First-principles data

compound; space group; functional; result
Hf3Ir2Pt7; P4/mmm; DFT (r2SCAN); conventional cell volume (12 atoms) 190.7 Å³
WPd4; I4/m; DFT (r2SCAN); "volume of the unit cell 148.6 Å³; number of atoms in the cell 10"
Au7 Rb3; Cmmm, #65; r²SCAN+rVV10; volume of the conventional unit cell (20 atoms) 538.8 Å³
YScGa4N6; Cm; DFT (PBEsol); "volume of the unit cell (24 atoms) 304.0 Å³; volume per atom 12.67 Å³"
In1 Mg1 Mn1 Te3; P3m1, #156; r²SCAN+rVV10; "volume of the conventional unit cell 397.4 Å³; number of formula units Z 2"
Fe1 Li3 O6; P6₃22, #182; hybrid DFT (HSE06); unit cell volume (20 atoms) 194.2 Å³
Cr1 Mo3 Ti2 V6; Immm, #71; DFT (PBEsol); cell volume V (24 atoms) 332.0 Å³
Co2 O6 Sr3; Cmce, #64; r²SCAN+U; "unit cell volume (44 atoms) 602.8 Å³; volume per atom 13.70 Å³"
C1 Cr1 N2 Nb2; P3̄m1, #164; DFT-LDA; "unit-cell volume (Z = 1) 59.74 Å³; volume per atom 9.956 Å³"
B6 Co21 Hf2; Fm3̄m, #225; DFT (PBE); "unit cell volume (116 atoms) 1181 Å³; volume per atom 10.18 Å³"
Cl24 F2 Mn12 Ni1; P3̄, #147; r²SCAN+U; "volume of the unit cell 877.9 Å³; number of formula units Z 1"
alpha′-Ag₃In; Pm3̄m, #221; DFT (PBEsol); conventional cell volume (Z = 1) 70.95 Å³
NaMnO₄ (sodium permanganate); P3₁21, #152; DFT (PBE); unit cell volume (18 atoms) 445.5 Å³
Al3 In1 P2 Sb2; Amm2, #38; r²SCAN0; unit cell volume (16 atoms) 408.4 Å³
I3 K2 Na1; P3̄m1, #164; vdW-DF; cell volume (Z = 1) 258.1 Å³
La2 Mn1 Ni3 Si4; P4̄m2, #115; SevenNet-l3i5 (machine-learned potential); "unit-cell volume 162.7 Å³; number of formula units Z 1"